DFT results

Formula, Symmetry, Case, Functional, Remark, Result
rhombohedral LaCrS3, "R-3, #148", -, PBEsol, -, theoretical band gap 0.36 eV
Sn2PbGeSe2Te2, Pm, -, r2SCAN+rVV10, without LO-TO splitting, highest zone-center phonon frequency 194 cm⁻¹
orthorhombic ordered W0.75Mo0.25, "Immm, #71", -, r2SCAN, -, "electrons per atom (filled shells, W 5d) 4.9; band centre from the Fermi level (filled shells, W 5d) -3.20 eV; electrons per atom (filled shells, Mo 4d) 5.2; band centre from the Fermi level (filled shells, Mo 4d) -3.15 eV"
amorphous La2Si2O7, -, "Ca on La's site, mean over sites, Fermi level at the valence band's top, against fcc Ca and double hcp La", r2SCAN, the same calculation in HSE06 failed its lab check; a learned potential made the glass, formation energy (charge 0) 3.52 eV; formation energy (charge -1) 4.01 eV
Ca2BiO2(AsO4), Cmc21, at 300 K, r2SCAN, -, median speed (heat carriers along the worst direction) 1.7 km/s; median lifetime (heat carriers along the worst direction) 5.0 ps
orthorhombic La5RuSn2, "Pbam, #55", "(010) surface, slab thickness = 6.2 Å", HSE12s, -, work function 2.84 eV
tetragonal LaIrPdGe2, "P4/nmm, #129", -, r2SCAN, -, permittivity at 633 nm (ε1) -5.0; permittivity at 633 nm (ε2) 10
orthorhombic Ag2HgSnTe2S2, "Fmm2, #42", n-type conduction, r2SCAN with spin–orbit coupling, "The undoped crystal's own electrons and holes change the coefficient by 10 μV/K or more up to 10¹⁸ per cm³ at 300 K, up to 10¹⁹ at 600 K and up to 10²⁰ at 900 K, and the second set's often at heavier doping and lower temperature too. Those values hang on the overlap, and on giving electrons and holes the same relaxation time. r2SCAN can close a real gap. HSE06 gives these bands a gap of 0.29 eV", highest power factor over relaxation time (300 K) 2.3 ×10¹⁰ W/(m K² s); highest power factor over relaxation time (600 K) 8.9 ×10¹⁰ W/(m K² s); highest power factor over relaxation time (900 K) 19 ×10¹⁰ W/(m K² s)
monoclinic TiIr2, "C2/m, #12", -, r2SCAN, -, volume 14.5 Å³ per atom
rhombohedral VCo2Ni, "R-3m, #166", -, r2SCAN, -, mean Bader basin volume (V) 9.1 Å³; mean Bader basin volume (Co) 11.4 Å³; mean Bader basin volume (Ni) 11.6 Å³
Mg6GeO8, Fm-3m, interstitial H, r2SCAN with HSE06 band edges, further charges may be stable, transition level above valence band (+1/-1) 5.18 eV; transition level below conduction band (+1/-1) 1.00 eV
tetragonal IrPd, "P4/mmm, #123", -, vdW-DF, -, density of states within about 0.2 eV of the Fermi level 1.370 states/eV per atom; mean Fermi velocity 3.748 10⁵ m/s; shear modulus (Hill average) 89.51 GPa; Young's modulus (Hill average) 236.0 GPa; elastic constant C11 366.4 GPa; elastic constant C12 130.5 GPa